Computed values

According to HSE06, ScInO3 in R-3 has a cell volume V (hexagonal axes, 30 atoms) of 364.5 Å³ and a volume per atom of 12.15 Å³.
At the r2SCAN level, Nd$_2$Co$_3$Ga$_9$ in No. 63 shows a cell volume V of 897.1 Å³ and a number of atoms in the cell of 56.